Computed values

Calculations on orthorhombic CuScGeSe₃ in Cmcm, orthorhombic with r2SCAN yield a theoretical gap slope with log volume of 2.52 eV and a theoretical least direct gap slope with log volume of -1.63 eV.